First-principles data

With r²SCAN, we obtain for the Cr/N-terminated diamond(100) interface a γ_int of 3.05 J m-2.
Calculations on the RuB₂/CdSe(0001) interface with r²SCAN yield a γ_int of 1.45 J m-2.